Computed values

r2SCAN+rVV10 predicts that C8H5CuN7O2 (P-1) has a net magnetization of 0.047 T.
r2SCAN meta-GGA gives Pt substituting for Ta in rock-salt TaC (Fm-3m) (1 in 16) a ΔE_sub of 5.61 eV.
r2SCAN meta-GGA predicts that ZnAu2Pd2 (C2/m) has a plasma frequency of 6.12 eV, a √⟨v_F²⟩ of 8.64 ×10⁵ m/s, a ρλ of 11.7 ×10⁻¹⁶ Ω m², a minimum plasma frequency of 5.42 eV, a maximum Drude plasma frequency of 6.83 eV and a ρλ product along the best axis of 9.61 ×10⁻¹⁶ Ω m².
HSE06+D3 predicts that TiMnTe2 (Pbcn) has a ΔEf of -0.87 eV per atom.
r2SCAN+rVV10 predicts that the (10-11) surface plane of Ca2SrP2 (P-3m1) (Ca termination above P, from the bulk band edges) has a surface IP of 3.42 eV.
r2SCAN meta-GGA gives GaRuFeTa (F-43m) a NN Ru–Ga separation of 2.61 Å and a NN Ta–Fe separation of 2.61 Å.
r2SCAN+U predicts that monoclinic FeAsO4 (P21/c) has a 2p-projected electron count per O site in the occupied bands of 5.1 and a barycentre of the filled part of the O 2p band referenced to the valence band edge Ev of -2.48 eV.
r2SCAN+rVV10 predicts that Y4As2PTe (P2/m) has a color coordinate L* of 63, a CIE 1976 a* coordinate of -1, a b* of -4 and a chroma in the CIE L*a*b* colour space of 4.
r2SCAN+rVV10 gives Hg2NaF8 (C2/m) a maximum sphere-projected spin moment of 0.16 μB.
r2SCAN meta-GGA predicts that Pd3Mo2 (I4/mmm) has a calculated energy gap of 0.00 eV.
r2SCAN meta-GGA gives ThCr2Si2-type Ru2BaAs2 a wavelength of the dip in reflectivity of 490 nm and a reflectance at the dip of 41 %.
r2SCAN+rVV10 predicts that P4/nmm HfSiS(001) on P63/mmc Co(0001) has a work per unit area to separate the interface into two free surfaces of 1.75 J m⁻², a minimum atom–atom distance between film and substrate of 2.16 Å and a work function difference (HfSiS minus Co) of -0.296 eV.
r2SCAN with HSE06 band edges gives the amorphous ZrO2/PtY interface (remark: a learned potential made the glass; doubtful) a hole Schottky barrier of 4.234 eV.
BEEF-vdW predicts that L21 GaHfPd2 has a ΔEf of -0.68 eV per atom.
r2SCAN meta-GGA predicts that Sn8PdCa2 (P4/mmm) has an incompressibility of 55 GPa.
HSE06 hybrid DFT gives TiLi6I8 (R-3m) a calculated energy gap of 2.75 eV.
HSE06 + SOC gives conduction-band electrons in Tl(acac) (Iba2) a highest power factor normalised by the relaxation time at 300 K of 6.0 ×10¹⁰ W/(m K² s), a highest power factor normalised by the relaxation time at 600 K of 12 ×10¹⁰ W/(m K² s) and a highest power factor normalised by the relaxation time at 900 K of 15 ×10¹⁰ W/(m K² s).
r2SCAN meta-GGA gives a neutral Cu-site vacancy in ZnAuCu2Mg2Sc2 (P-4m2) (1a site (0, 0, 0), Cu-rich conditions) a ΔEf of 0.59 eV.
r2SCAN+rVV10 gives RbTl2InCl6 (R-3) an electric field gradient Vzz at In of -0.198 ×10²¹ V/m², an In-site field-gradient asymmetry parameter of 0.00, an absolute value of eQV_zz/h at the indium nucleus of 3.70 MHz, a highest pure quadrupole resonance frequency of indium of 0.617 MHz, an electric field gradient Vzz at Cl of 9.97 ×10²¹ V/m² and a Cl-site field-gradient asymmetry parameter of 0.25.
PET-OMAD-S (machine-learned potential) gives Sn3Ga2La4Ge3 (C2) a softest optical mode frequency at q = 0 (negative if unstable) of -56.66 cm-1.
GW (G0W0@r2SCAN) predicts that Al4Se3S3 (Cm) (under uniaxial strain of +1% in the [001] direction, other dimensions fixed) has a calculated minimum vertical band gap of 2.845 eV.
r2SCAN+U gives Cu2MoO4 (I41/a) a ΔEf of -1.22 eV per atom.
r2SCAN meta-GGA predicts that OsLiF6 (R-3) has a constant-volume specific heat (Cv, 298 K) of 0.515 J g⁻¹ K⁻¹.
r2SCAN with HSE06 band edges predicts that the H interstitial in barytocalcite barium calcium carbonate (under the most favorable growth conditions for the defect) has a defect formation energy of the +1 charge state for EF at the valence band edge of -1.56 eV and a defect formation energy of the -1 charge state for EF at the valence band edge of 5.03 eV.